DFT results

CoRh2Zn (Fm-3m) (transition: Curie) was studied in PBE linear response, where its Curie-Weiss temperature from linear response equals 979 K and its magnon band width W_mag (linear-response method) equals 167 meV.
Within r²SCAN linear response, CoPd2 (Immm) (transition: Curie) is found to have a Curie-Weiss temperature from linear response of 1034 K, a magnon band width W_mag (linear-response method) of 264 meV and a magnon stiffness (linear response) of 704 meV Å².
Within r²SCAN linear response, KMn2FeS4 (P2/c) (transition: Néel) is found to have a Curie-Weiss temperature from linear response of -2125 K.
Within r²SCAN linear response, LiNi2FeO4 (I4/mmm) (transition: Néel) is found to have a Curie-Weiss temperature from linear response of -469 K, a magnon band width W_mag (linear-response method) of 206 meV and a spin-wave velocity (linear response) of 41.2 km s⁻¹.
Within PBE linear response, Co3AuN (Pm-3m) (transition: Curie) is found to have a Curie-Weiss temperature from linear response of 819 K.